{"compound": "PtSn2SSe5", "space_group": "P3m1", "method": "optB86b-vdW", "cell volume [Å³]": 213.1, "number of atoms in the cell": 9, "volume per atom [Å³]": 23.68}
{"compound": "Ca2Tl2O3", "space_group": "R-3m", "method": "hybrid DFT (HSE06)", "unit cell volume (hexagonal axes) [Å³]": 382.2, "number of atoms in the cell": 21, "volume per atom [Å³]": 18.20}
{"compound": "CuPd2Mg3Y3", "space_group": "P-62m", "method": "DFT (r2SCAN)", "volume of the conventional unit cell (9 atoms) [Å³]": 193.2, "volume per atom [Å³]": 21.47}
{"compound": "Zn2HgMgSe4", "space_group": "R3m", "method": "DFT-LDA", "cell volume (hexagonal axes) [Å³]": 583.6, "number of formula units Z": 3}
{"compound": "TiLi2I6", "space_group": "P-31m", "method": "vdW-DF-C09", "unit cell volume (Z = 1) [Å³]": 270.8}
{"compound": "Lu2ScAlO6", "space_group": "P-6m2", "method": "DFT (PBEsol)", "volume of the conventional unit cell [Å³]": 121.2, "number of formula units Z": 1}
{"compound": "TlBiS2", "space_group": "R-3m", "method": "DFT (r2SCAN)", "volume of the unit cell (hexagonal axes) [Å³]": 327.6, "number of formula units Z": 3}
{"compound": "YScTe2Se2", "space_group": "P21/c", "method": "DFT (r2SCAN)", "unit cell volume [Å³]": 672.7, "number of atoms in the cell": 24, "volume per atom [Å³]": 28.03}
{"compound": "AgTi3N2", "space_group": "P6_3/mmc", "method": "DFT (PBEsol)", "unit-cell volume (12 atoms) [Å³]": 143.4, "volume per atom [Å³]": 11.95}
{"compound": "YK3Cl6", "space_group": "R-3", "method": "PET-MAD-S 1.6+D3(BJ) (machine-learned potential)", "unit-cell volume (hexagonal axes) [Å³]": 957.7, "number of formula units Z": 3}
{"compound": "Al4RhBaSi2", "space_group": "P4/mmm", "method": "DFT (PBEsol)", "unit cell volume (8 atoms) [Å³]": 149.5}
{"compound": "SnHgLi2S2Te2", "space_group": "P1", "method": "DFT (PBEsol)", "unit cell volume [Å³]": 434.2, "number of formula units Z": 2, "volume per atom [Å³]": 27.14}
{"compound": "Ba2CaTi3O9", "space_group": "P-3m1", "method": "MACE-MPA-0+D3(BJ) (machine-learned potential)", "unit cell volume [Å³]": 186.4, "number of atoms in the cell": 15}
{"compound": "AlGa2YN4", "space_group": "P2/m", "method": "DFT (PBE)", "unit cell volume [Å³]": 87.27, "number of atoms in the cell": 8, "volume per atom [Å³]": 10.91}
{"compound": "BiNaTe2", "space_group": "R-3m", "method": "r²SCAN+rVV10", "volume of the conventional unit cell (hexagonal axes, 12 atoms) [Å³]": 387.2, "volume per atom [Å³]": 32.27}
{"compound": "CeCaRb2S4", "space_group": "P2/m", "method": "r²SCAN+rVV10", "unit cell volume [Å³]": 223.9, "number of formula units Z": 1}
{"compound": "Au2Cu2In3Sn", "space_group": "Pmm2", "method": "DFT (PBE)", "unit cell volume [Å³]": 163.2, "number of formula units Z": 1}
{"compound": "IrVP", "space_group": "Pnma", "method": "DFT (r2SCAN)", "unit-cell volume (12 atoms) [Å³]": 162.1}
{"compound": "MoCr2Si", "space_group": "Ama2", "method": "DFT (PBE)", "unit cell volume [Å³]": 202.7, "number of atoms in the cell": 16}
{"compound": "LuYO3", "space_group": "R3c", "method": "DFT (PBE)", "unit-cell volume (hexagonal axes) [Å³]": 424.0, "number of formula units Z": 6, "volume per atom [Å³]": 14.13}
{"compound": "Ge3Si", "space_group": "P3m1", "method": "PET-OMAD-S (machine-learned potential)", "unit cell volume (8 atoms) [Å³]": 175.7, "volume per atom [Å³]": 21.96}
{"compound": "WTa", "space_group": "R-3m", "method": "DFT (PBE)", "volume of the conventional unit cell (hexagonal axes, 6 atoms) [Å³]": 105.5}
{"compound": "ZrNb4", "space_group": "I4/m", "method": "DFT (r2SCAN)", "unit cell volume [Å³]": 189.7, "number of formula units Z": 2}
{"compound": "Mn6Fe3Co2Ni", "space_group": "Cm", "method": "DFT (PBEsol)", "conventional cell volume [Å³]": 483.5, "number of atoms in the cell": 48}